Calculated properties

compound, space group, system, method, remark, peak drift velocity vp of electrons [10⁷ cm/s], E-field to attain 90% of max. electron velocity [kV/cm], field E_peak of maximum electron drift velocity [kV/cm], drop in electron drift velocity from its peak to its value at twice the peak field [%], electron drift velocity at 100 kV/cm [10⁷ cm/s], ensemble-averaged electron energy at a field strength of 100 kV/cm [eV]
InGeTe3, P-31m, "bands: hse06, direction: fastest, kelvin: 300, field: 100, length: 50, height: 0.6", "ensemble Monte Carlo (on r2SCAN's valleys corrected by HSE06, with an input set by hand)", with an input chosen by hand, 0.495, 32, 47, 21, 0.37, 0.533